| compound | symmetry | theory | remark | bulk-to-shear modulus ratio | longitudinal speed of sound [km/s] | shear-wave speed c_s [km/s] | average acoustic velocity [km/s] | Θ_D [K] | lower limit of lattice thermal conductivity [W/mK] |
|---|---|---|---|---|---|---|---|---|---|
| Co21In2B6 | Fm-3m | r²SCAN | metallic, and in good metals electrons carry most of the heat | 2.84 | 5.85 | 2.86 | 3.22 | 443 | 1.4 |
| CoPt3O8 | R-3m | r2SCAN+rVV10 | - | 1.74 | 4.13 | 2.35 | 2.62 | 347 | 0.97 |
| Ca2ZnBiN | P4/mmm | r²SCAN | metallic, and in good metals electrons carry most of the heat | 1.45 | 4.63 | 2.77 | 3.07 | 333 | 0.75 |
| V12Au3Al | Pmmm | r²SCAN | metallic, and in good metals electrons carry most of the heat | 1.87 | 5.35 | 2.99 | 3.33 | 408 | 1.1 |
| CaPtInGa | C2/m | r²SCAN | metallic, and in good metals electrons carry most of the heat | 2.14 | 3.76 | 2.02 | 2.25 | 243 | 0.57 |
| TiCo4Ga5 | P4/mmm | r²SCAN | metallic, and in good metals electrons carry most of the heat | 1.94 | 5.72 | 3.16 | 3.53 | 453 | 1.3 |
| LiMnVF6 | P42nm | r2SCAN+U | - | 2.66 | 5.62 | 2.81 | 3.16 | 415 | 1.2 |
| Y5ZrAs6 | C2/m | r²SCAN | metallic, and in good metals electrons carry most of the heat | 1.44 | 5.46 | 3.28 | 3.63 | 376 | 0.81 |
| Ba3In3Ga2 | P6_3/mmc | r²SCAN | metallic, and in good metals electrons carry most of the heat | 1.81 | 3.22 | 1.82 | 2.02 | 191 | 0.38 |
| HfTiAs2 | P-3m1 | r²SCAN | - | 1.69 | 5.23 | 3.01 | 3.34 | 376 | 0.89 |
| MgRhGa | I4mm | r²SCAN | metallic, and in good metals electrons carry most of the heat | 1.91 | 4.90 | 2.72 | 3.03 | 363 | 0.93 |
| ZrMo2Al4 | I4/mmm | r²SCAN | metallic, and in good metals electrons carry most of the heat | 1.76 | 7.00 | 3.98 | 4.42 | 519 | 1.3 |
| Ba2ZnZrS5 | Cmc2_1 | r2SCAN+rVV10 | - | 1.88 | 4.47 | 2.50 | 2.78 | 284 | 0.62 |
| Ba3CrS5 | P6_3/mcm | r2SCAN+rVV10 | metallic, and in good metals electrons carry most of the heat | 1.75 | 4.29 | 2.44 | 2.72 | 279 | 0.61 |
| Sr5Au2Ga | I4/mcm | r²SCAN | metallic, and in good metals electrons carry most of the heat | 2.35 | 2.89 | 1.51 | 1.69 | 155 | 0.31 |
| InAlO3 | Pnma | r²SCAN | - | 1.86 | 7.66 | 4.28 | 4.77 | 663 | 2.0 |